First-principles data

Task: estimate the r²SCAN result for AgMgBa (I4/mmm).
Answer: electronic DOS in a window of about ±0.2 eV centered on the Fermi energy 0.738 states/eV per atom, ħω_p (directional average) 3.923 eV, ab-plane unscreened plasma frequency 4.512 eV, Drude plasma frequency for light polarized along c 2.332 eV, orientationally averaged ρλ figure of merit 19.22 10⁻¹⁶ Ω m² and bulk resistivity × MFP, basal plane 14.87 10⁻¹⁶ Ω m²

Q: What does DFT-LDA give for Au3Cu3Ga2 (Pmmm)?
A: The electronic DOS in a window of about ±0.2 eV centered on the Fermi energy is 0.275 states/eV per atom.

Q: What does HISS+SOC give for Au6In (P4/mmm)?
A: The electronic DOS in a window of about ±0.2 eV centered on the Fermi energy is 0.247 states/eV per atom.

Task: estimate the SCAN result for AlGeS2 (R-3m).
Answer: electronic DOS in a window of about ±0.2 eV centered on the Fermi energy 0.185 states/eV per atom and average band velocity magnitude at EF 7.765 10⁵ m/s

Task: estimate the r²SCAN result for D019 MoCo3 (P63/mmc).
Answer: electronic DOS in a window of about ±0.2 eV centered on the Fermi energy 0.628 states/eV per atom, spin polarization ratio near the Fermi energy 21.50 % and maximum spin magnetic moment on a single atom 0.817 Bohr magnetons

Q: What does HSE give for B27 TiSi (+0.8% biaxial strain in the (100) plane)?
A: The electronic DOS in a window of about ±0.2 eV centered on the Fermi energy is 0.184 states/eV per atom, the total energy per atom referenced to zero strain is 1.800 meV per atom and the mean in-plane normal stress in the tension-positive convention is 2.412 GPa.

Task: estimate the HSE result for D019 SnNi3 (-0.8% biaxial strain in the (0001) plane).
Answer: electronic DOS in a window of about ±0.2 eV centered on the Fermi energy 0.313 states/eV per atom, total energy per atom referenced to zero strain 1.790 meV per atom and mean in-plane normal stress in the tension-positive convention -2.946 GPa

Q: What does WC give for Ga2In3N5 (I4/mmm)?
A: The electronic DOS in a window of about ±0.2 eV centered on the Fermi energy is 0.086 states/eV per atom.